r²SCAN gives La3Zn4Si4 (space group Immm, no. 71) an E_hull of 5 meV atom⁻¹, a cohesion energy of 3.95 eV per atom, a D(E_F) of 0.33 per eV per atom, a band-structure Sommerfeld coefficient γ_band of 8.6 mJ/(mol K²) and a density of 5.82 g/cc.

r2SCAN+rVV10 gives melt-quenched amorphous silver-antimony-tellurium-selenium (5 at.% Ag, 25 at.% Sb, 20 at.% Te and 50 at.% Se) (remark: a learned potential made the glass) a vibrational entropy at 300 K of 5.65 k_B per atom and a zero-point energy per atom of 20.2 meV atom⁻¹.

r²SCAN predicts that PdPtGe (space group P6_3mc, no. 186) has an E_hull of 23 meV atom⁻¹, a cohesion energy of 5.03 eV per atom, a D(E_F) of 0.32 per eV per atom, a band-structure Sommerfeld coefficient γ_band of 2.25 mJ/(mol K²), a density of 12.95 g/cc and a formation energy with SOC of -0.450 eV per atom.

r²SCAN gives Sr2CuGa3 (space group Fmmm, no. 69) an E_hull of 48 meV atom⁻¹, a cohesion energy of 3.10 eV per atom, a D(E_F) of 0.40 per eV per atom, a band-structure Sommerfeld coefficient γ_band of 5.64 mJ/(mol K²) and a density of 5.02 g/cc.

PBEsol+DMFT gives Hf4NiSb (space group P4/mcc, no. 124) a Sommerfeld coefficient γ of 12.984 mJ/(mol K²).

PBEsol+DMFT predicts that Rh4CuZnGa2 (space group P4/mmm, no. 123) (P4/mmm order with 67% unlike pairs) has a Sommerfeld coefficient γ of 13.232 mJ/(mol K²).

r²SCAN predicts that La3Rh4Ga2Si2 (space group Immm, no. 71) has an E_hull of 5 meV atom⁻¹, a cohesion energy of 5.41 eV per atom, a D(E_F) of 0.59 per eV per atom, a band-structure Sommerfeld coefficient γ_band of 15.4 mJ/(mol K²) and a density of 7.68 g/cc.

r2SCAN, harmonic, at constant volume gives ordered AgGaTe0.5S1.5 (space group C2, no. 5) a lattice specific heat at 298 K in the harmonic approximation (r2SCAN) of 92.8 J/(mol K).

r2SCAN+rVV10 gives melt-quenched amorphous Ta-Ge-Zn-Al-O (cation ratio Ta:Ge:Zn:Al = 58:25:9:8) (remark: a learned potential made the glass) a vibrational entropy at 300 K of 2.38 k_B per atom and a zero-point energy per atom of 74.3 meV atom⁻¹.

PBEsol+DMFT at 600 K with a fixed double counting gives Y5Ni2Bi (space group I4/mcm, no. 140) a magnetic-ion contribution to the states at the poorer edge of the DMFT gap (0 if there is no gap or a wide band sets it) of 0.00 % and an electronic heat capacity coefficient by DMFT of 18.96 mJ/(mol K²).

r2SCAN+rVV10 gives melt-quenched amorphous Hf-La-Si-Ti-O (cation ratio Hf:La:Si:Ti = 36:26:26:12) (remark: a learned potential made the glass) a vibrational entropy at 300 K of 2.37 k_B per atom and a zero-point energy per atom of 74.2 meV atom⁻¹.

r2SCAN+rVV10 gives CsAu3S2 (space group P-3m1) a S_vib(50 K) of 78.0 J/(mol K), a S_vib(100 K) of 143.4 J/(mol K), a S_vib(200 K) of 226.2 J/(mol K), a S_vib(298 K) of 280.8 J/(mol K), a S_vib(600 K) of 382.2 J/(mol K) and a S_vib(1000 K) of 457.8 J/(mol K).

r²SCAN predicts that FeCo4Ni7 (space group P-1, no. 2) has an E_hull of 31 meV atom⁻¹, a cohesion energy of 4.71 eV per atom, a D(E_F) of 0.79 per eV per atom, a band-structure Sommerfeld coefficient γ_band of 22.3 mJ/(mol K²) and a density of 9.09 g/cc.

r2SCAN, harmonic predicts that Mg4AgZn (space group I422, no. 97) has an edge wavenumber ratio ν_high/ν_low for the first gap in the r2SCAN lattice vibration spectrum (1 in the absence of a gap) of 1, a ZPVE (r²SCAN) of 30.2 meV atom⁻¹ and a r2SCAN vibrational entropy at 298 K of 204.0 J/(mol K).

GGA-PBEsol gives Zr2CN (space group R-3m, no. 166) a lowest zone-center optical phonon frequency (negative if imaginary) of 172.9 cm-1, an orientation-averaged linear thermal expansion coefficient α_L(300 K) of 5.779 10⁻⁶/K, an in-plane (⊥ c) coefficient of linear thermal expansion at 300 K of 5.774 10⁻⁶/K, a linear thermal expansivity along c at 300 K of 5.790 10⁻⁶/K, a mode-averaged Grüneisen parameter at T = 300 K of 1.673 and an isobaric heat capacity at 300 K of 78.16 J/(mol K).

r²SCAN predicts that SrCaMg6 (space group Amm2) has an E_hull of 84 meV atom⁻¹, a cohesion energy of 1.78 eV per atom, a D(E_F) of 0.59 per eV per atom, a band-structure Sommerfeld coefficient γ_band of 11.04 mJ/(mol K²) and a density of 1.99 g/cc.

r2SCAN+U gives Sr2FeO3 (space group Immm, no. 71) a S_vib(50 K) of 9.0 J/(mol K), a S_vib(100 K) of 39.0 J/(mol K), a S_vib(200 K) of 101.4 J/(mol K), a S_vib(298 K) of 150.0 J/(mol K), a S_vib(600 K) of 246.6 J/(mol K) and a S_vib(1000 K) of 321.0 J/(mol K).

r²SCAN predicts that Li4RuTcO6 (space group C2, no. 5) has a Cv (T = 50 K) of 16 J/(mol K), a Cv (T = 100 K) of 67 J/(mol K), a Cv (T = 200 K) of 170 J/(mol K), a Cv (T = 298 K) of 224 J/(mol K), a Cv (T = 600 K) of 277 J/(mol K) and a Cv (T = 1000 K) of 290 J/(mol K).

r²SCAN predicts that SrRh6SiAs3 (space group P-6m2) has an E_hull of 0.0 meV atom⁻¹, a cohesion energy of 5.13 eV per atom, a D(E_F) of 0.43 per eV per atom, a band-structure Sommerfeld coefficient γ_band of 11.1 mJ/(mol K²) and a density of 9.34 g/cc.

r²SCAN gives TaNbFe (space group I4mm, no. 107) an E_hull of 75 meV atom⁻¹, a cohesion energy of 6.34 eV per atom, a D(E_F) of 0.44 per eV per atom, a band-structure Sommerfeld coefficient γ_band of 3.12 mJ/(mol K²), a density of 11.49 g/cc and a formation energy with SOC of 0.008 eV per atom.

r²SCAN predicts that Y2AlSe (space group Cmcm, no. 63) has an E_hull of 0.0 meV atom⁻¹, a cohesion energy of 4.89 eV per atom, a D(E_F) of 0.42 per eV per atom, a band-structure Sommerfeld coefficient γ_band of 3.96 mJ/(mol K²) and a density of 4.78 g/cc.

PBEsol+DMFT gives Zr3CrAl2C2 (space group P-3m1, no. 164) (on the lattice of Zr3NbAl2C2) a Sommerfeld coefficient γ of 12.280 mJ/(mol K²).

r²SCAN predicts that Sc2Ga2Al3 (space group C2/m, no. 12) has an E_hull of 52 meV atom⁻¹, a cohesion energy of 3.99 eV per atom, a D(E_F) of 0.45 per eV per atom, a band-structure Sommerfeld coefficient γ_band of 7.42 mJ/(mol K²) and a density of 4.13 g/cc.

PBEsol+DMFT predicts that a thin film exposing the (001) face of Ti3Zn2O (about 8 Å thick (on the ordered crystal's own axes), with Zr for the outermost Ti) has a Sommerfeld coefficient γ of 14.484 mJ/(mol K²).